Calculated properties

- tetragonal N2 Sr1 Zr1 [P4/nmm, #129]: DFT (PBE) total magnetic moment per atom 0.00 μB/atom
- monoclinic O2 Se1 Si1 Sr1 [Cm, #8]: r2SCAN+rVV10 total magnetic moment per atom 0.00 μB/atom
- cubic Nb1 Pt1 Sn1 [F-43m, #216]: DFT (r2SCAN) total magnetic moment per atom 0.33 μB/atom
- triclinic Bi2 Br7 Tl1 [P-1, #2]: HSEsol total magnetic moment per atom 0.00 μB/atom
- tetragonal Ni1 O4 Te1 [I4₁md, #109]: r2SCAN+U total magnetic moment per atom 0.00 μB/atom
- cubic Mg1 Ru2 Zr1 [Fm-3m, #225]: DFT (r2SCAN) total magnetic moment per atom 0.00 μB/atom
- tetragonal As1 Ba1 Ge2 Pd1 [I4mm, #107]: DFT (r2SCAN) total magnetic moment per atom 0.00 μB/atom
- CdF2 [R-3m]: r2SCAN+rVV10 total magnetic moment per atom 0.00 μB/atom
- cubic Pt1 V7 [Pm-3, #200]: DFT (r2SCAN) total magnetic moment per atom 0.00 μB/atom
- Na2ZnSiO4 [Pc]: r2SCAN+rVV10 total magnetic moment per atom 0.00 μB/atom
- HgAl2S4 [I-4]: r2SCAN+rVV10 total magnetic moment per atom 0.00 μB/atom
- full-Heusler Sr₂AuBi: DFT (PBE) total magnetic moment per atom 0.00 μB/atom
- TiRuOsSi [F-43m]: DFT (r2SCAN) total magnetic moment per atom 0.00 μB/atom
- hexagonal In1 Li1 Lu1 [P6₃/mmc, #194]: DFT (r2SCAN) total magnetic moment per atom 0.00 μB/atom
- orthorhombic La2 Ni1 O4 [Cmce, #64]: r2SCAN+U total magnetic moment per atom 0.00 μB/atom
- hexagonal La3 Sb5 V1 [P6₃/mcm, #193]: r2SCAN+rVV10 total magnetic moment per atom 0.20 μB/atom